{"compound": "Pt2CuZn", "space_group": "I4/mmm", "method": "r2SCAN", "energy above hull [meV/atom]": 0.0, "cohesive energy [eV/atom]": 4.60, "states at Fermi level [per eV per atom]": 0.33, "unenhanced Sommerfeld coefficient [mJ/(mol K²)]": 3.08, "density [g/cm³]": 15.63, "formation energy with spin-orbit coupling [eV/atom]": -0.394}
{"compound": "Y8P3Te3S", "space_group": "R-3m", "method": "r2SCAN+rVV10", "energy above hull [meV/atom]": 64, "cohesive energy [eV/atom]": 5.45, "states at Fermi level [per eV per atom]": 0.39, "unenhanced Sommerfeld coefficient [mJ/(mol K²)]": 13.7, "density [g/cm³]": 5.12, "formation energy with spin-orbit coupling [eV/atom]": -1.713}
{"compound": "CaMgIn4S8", "space_group": "R3m", "method": "r2SCAN", "isochoric heat capacity (50 K) [J/(mol K)]": 88, "isochoric heat capacity (100 K) [J/(mol K)]": 195, "isochoric heat capacity (200 K) [J/(mol K)]": 291, "isochoric heat capacity (298 K) [J/(mol K)]": 321, "isochoric heat capacity (600 K) [J/(mol K)]": 342, "isochoric heat capacity (1000 K) [J/(mol K)]": 346}
{"compound": "LaNiSn2", "space_group": "Cmcm", "method": "r2SCAN", "heat capacity at constant pressure at 300 K [J/(mol K)]": 99.2, "specific heat at 300 K [J/(g K)]": 0.228, "electrons part of heat capacity [J/(mol K)]": 1.2}
{"compound": "Sc4BCl6", "space_group": "Pbam", "method": "r2SCAN", "energy above hull [meV/atom]": 0.0, "cohesive energy [eV/atom]": 4.77, "states at Fermi level [per eV per atom]": 0.37, "unenhanced Sommerfeld coefficient [mJ/(mol K²)]": 9.6, "density [g/cm³]": 2.55}
{"compound": "TbRhSb", "space_group": "Pnma", "method": "r2SCAN", "remark": "4f levels left out", "energy above hull [meV/atom]": 0.0, "states at Fermi level [per eV per atom]": 0.47, "unenhanced Sommerfeld coefficient [mJ/(mol K²)]": 3.36, "density [g/cm³]": 9.99, "formation energy with spin-orbit coupling [eV/atom]": -1.121}
{"compound": "B2 RuAl", "space_group": "Pm-3m", "method": "PBEsol+DMFT", "electronic heat capacity coefficient γ [mJ/(mol K²)]": 4.540}
{"compound": "Sc3PdPt2", "space_group": "P4/mmm", "method": "r2SCAN", "energy above hull [meV/atom]": 18, "cohesive energy [eV/atom]": 5.77, "states at Fermi level [per eV per atom]": 0.56, "unenhanced Sommerfeld coefficient [mJ/(mol K²)]": 7.92, "density [g/cm³]": 9.83, "formation energy with spin-orbit coupling [eV/atom]": -1.161}
{"compound": "Ag2TiSiO5", "space_group": "P4/nmm", "method": "r2SCAN", "vibrational entropy (50 K) [J/(mol K)]": 45.0, "vibrational entropy (100 K) [J/(mol K)]": 92.7, "vibrational entropy (200 K) [J/(mol K)]": 171.0, "vibrational entropy (298 K) [J/(mol K)]": 232.2, "vibrational entropy (600 K) [J/(mol K)]": 363.6, "vibrational entropy (1000 K) [J/(mol K)]": 471.6}
{"compound": "alpha-Co", "space_group": "P6_3/mmc", "system": "shear strain of +3% between the [1-100] and [0001] directions", "method": "PBEsol+DMFT", "electronic heat capacity coefficient γ [mJ/(mol K²)]": 12.88, "expt.": "unstrained Co (P63/mmc): Sommerfeld coefficient = 4.73 mJ/(mol K²) (low-temperature specific heat)"}
{"compound": "LaTi4N6", "space_group": "Cmcm", "method": "r2SCAN", "energy above hull [meV/atom]": 7, "cohesive energy [eV/atom]": 6.42, "states at Fermi level [per eV per atom]": 0.22, "unenhanced Sommerfeld coefficient [mJ/(mol K²)]": 5.6, "density [g/cm³]": 5.70}
{"compound": "MgTi3O6", "space_group": "R3", "method": "r2SCAN+DMFT at 600 K", "magnetic ions' share of the states at the poorer edge of the gap by DMFT, taken as 0 if there is no gap or a wide band sets it [%]": 0.00, "electronic heat capacity coefficient by DMFT [mJ/(mol K²)]": 35}
{"compound": "NiAgZn4", "space_group": "C2/m", "method": "PBEsol+DMFT", "electronic heat capacity coefficient γ [mJ/(mol K²)]": 4.650}
{"compound": "HfRuNiAl", "space_group": "F-43m", "method": "PBEsol+DMFT", "electronic heat capacity coefficient γ [mJ/(mol K²)]": 7.428}
{"compound": "YTa3N6", "space_group": "P2_1/m", "method": "r2SCAN+rVV10, harmonic", "ratio of the lowest phonon gap's upper edge to its lower (1 if there is no gap) by r2SCAN": 1, "zero-point energy by r2SCAN [meV per atom]": 71.7, "vibrational entropy at 298 K by r2SCAN [J/(mol K)]": 194}
{"compound": "Ba6HfO8", "space_group": "Fm-3m", "method": "r2SCAN", "isochoric heat capacity (50 K) [J/(mol K)]": 106, "isochoric heat capacity (100 K) [J/(mol K)]": 204, "isochoric heat capacity (200 K) [J/(mol K)]": 302, "isochoric heat capacity (298 K) [J/(mol K)]": 336, "isochoric heat capacity (600 K) [J/(mol K)]": 363, "isochoric heat capacity (1000 K) [J/(mol K)]": 370}
{"compound": "SrMgZn", "space_group": "P2_1/c", "method": "r2SCAN", "energy above hull [meV/atom]": 25, "cohesive energy [eV/atom]": 1.81, "states at Fermi level [per eV per atom]": 0.64, "unenhanced Sommerfeld coefficient [mJ/(mol K²)]": 4.53, "density [g/cm³]": 3.51}
{"compound": "Pt5Ni2", "space_group": "I4/mmm", "system": "+1.5% uniaxial strain along [110], other dimensions held", "method": "PBEsol+DMFT", "electronic heat capacity coefficient γ [mJ/(mol K²)]": 42.196}
{"compound": "Hf3Zr2VN6", "space_group": "P3m1", "system": "+2% biaxial strain in the (0001) plane", "method": "PBEsol+DMFT", "electronic heat capacity coefficient γ [mJ/(mol K²)]": 39.59}
{"compound": "BiNiO3", "space_group": "R3c", "system": "[0001] axis strained by +2%, remaining dimensions unchanged", "method": "PBEsol+DMFT", "electronic heat capacity coefficient γ [mJ/(mol K²)]": 11.705}
{"compound": "HfCoGe", "space_group": "Pnma", "system": "under biaxial strain of -2.4% in the (001) plane", "method": "PBEsol+DMFT", "electronic heat capacity coefficient γ [mJ/(mol K²)]": 6.981}
{"compound": "ZrRuPtIn", "space_group": "F-43m", "method": "r2SCAN", "energy above hull [meV/atom]": 74, "cohesive energy [eV/atom]": 5.68, "states at Fermi level [per eV per atom]": 0.39, "unenhanced Sommerfeld coefficient [mJ/(mol K²)]": 3.68, "density [g/cm³]": 11.95, "formation energy with spin-orbit coupling [eV/atom]": -0.652}
{"compound": "Pd2CuIn", "space_group": "P4/mmm", "method": "r2SCAN", "lowest optical phonon at the zone centre (negative if imaginary) [cm⁻¹]": 110.2, "mean linear thermal expansion coefficient at 300 K [10⁻⁶/K]": 13.79, "mean Grüneisen parameter at 300 K": 2.403, "heat capacity at constant pressure at 300 K [J/(mol K)]": 99.64, "entropy at 298.15 K [J/(mol K)]": 151.28}
{"compound": "Mo3Al4Ge2", "space_group": "C2", "method": "r2SCAN", "energy above hull [meV/atom]": 45, "cohesive energy [eV/atom]": 4.59, "states at Fermi level [per eV per atom]": 0.33, "unenhanced Sommerfeld coefficient [mJ/(mol K²)]": 7.02, "density [g/cm³]": 6.65}